First-principles data

| Formula | Space group | Theory | Unit-cell volume (6 atoms) [Å³] |
|---|---|---|---|
| rutile germanium(IV) oxide | P4_2/mnm | r2SCAN0 | 54.30 |